* HfZr<sub>3</sub>O<sub>8</sub> (space group Pmm2, #25): SevenNet-l3i5 (machine-learned potential) cell volume 139.6 Å³, number of formula units Z 1, volume per atom 11.63 Å³